Simulation summary

[r2SCAN+rVV10] K3Y3ZrS8 [R-3m]: electron effective mass m* = 0.79 m₀
[r2SCAN] La2Pd4AlGe3 [P-4m2]: 11 component of the elastic stiffness tensor in Voigt notation = 174 GPa, 12 component of the elastic stiffness tensor in Voigt notation = 68.7 GPa, 13 component of the elastic stiffness tensor in Voigt notation = 101 GPa, 33 component of the elastic stiffness tensor in Voigt notation = 158 GPa, 44 component of the elastic stiffness tensor in Voigt notation = 51.5 GPa, 66 component of the elastic stiffness tensor in Voigt notation = 22.9 GPa
[r2SCAN] Ca2TaNbN4 [P2/m] (remark: metallic, and in good metals electrons carry most of the heat): K/μ = 1.37, longitudinal sound velocity = 7.65 km s⁻¹, transverse wave speed c_T = 4.65 km s⁻¹, average sound speed v_avg = 5.14 km s⁻¹, Debye temperature T_D = 667 K, minimum phonon thermal conductivity = 1.8 W/mK
[r2SCAN] strontium tellurate(0 0 1) surface [I41/a]: surface IP = 7.79 eV
[r2SCAN with HSE06 band edges] lead sesquioxide [P21/c], Pb vacancy, site 4e at 0.39 0.74 0.85, in equilibrium with the phases into which the crystal would decompose (remark: further charges may be stable; From another starting structure this defect rearranged the whole cell, so a lower form exists, its energies are upper limits, and its levels may be wrong): formation energy (charge 0, Fermi level at VBM) = 1.68 eV, formation energy (charge -2, Fermi level at VBM) = 3.27 eV
[r2SCAN] BaSrZn2Sn2(0001) surface [P-3m1], a half layer of Ba termination above ZnSn: mean tensile surface stress (τ_11 + τ_22)/2 = -0.1 N/m
[r2SCAN] ZnO [P63mc]: ε_s = 9.2 [experiment: ZnO (wurtzite, P63mc): static permittivity = 8.5 (298 K)]
[r2SCAN] VMo2B2 [P4/mbm]: B–B nearest-neighbor distance = 1.87 angstrom, distance between the nearest molybdenum and boron atoms = 2.34 angstrom, distance between the nearest vanadium and boron atoms = 2.37 angstrom
[r2SCAN] Cr2Mn4Zn3C3 [C2/c]: atomic volume = 11.4 A^3/atom
[r2SCAN+rVV10] P63mc BeO(10-10) on P42/mnm MnO2(101): work of separation = 2.03 J m⁻², shortest interfacial contact distance = 1.60 angstrom, dipole potential step across the interface = 0.02 eV
[PBEsol + spin-orbit coupling] CaLa4Te5 [I4/mmm]: ρ_a(300 K) = 26 micro-ohm cm, electrical resistivity along the c axis at 300 K = 50 micro-ohm cm
[PBEsol] LaRhP [I41md] (remark: without LO-TO splitting): highest optical phonon frequency at Γ = 334 1/cm